DFT results

| Crystal | Symmetry | Method | Sn s character of the valence band edge [%] |
|---|---|---|---|
| SnBr<sub>2</sub> (tin bromide) | Pnnm | r²SCAN+rVV10 | 34 |